MgZn2S3 (Cmc21, no. 36), phosphorus in an interstitial position (P_i)
functional: r2SCAN, against HSE06's band edges
defect's donor level, below the conduction-band bottom: 2.49 eV
defect's acceptor level, above the valence-band top: 2.26 eV
defect's deepest level, from the nearer band edge: 1.57 eV

Rb2LiUTe4 (P2/m, no. 10)
functional: r2SCAN+rVV10
nearest neighbours (U–Te): 2.92 Å
nearest neighbours (Li–Te): 3.04 Å
nearest neighbours (Rb–Te): 3.58 Å

CsCdInBr6 (P312)
functional: r2SCAN+rVV10
mean electron effective mass: 0.73 m_e

huntite-type ErAl3(BO3)4, 300 K
functional: r²SCAN
median free path (heat carriers): 19 nm
median speed (heat carriers): 3.2 km/s
median lifetime (heat carriers): 5.5 ps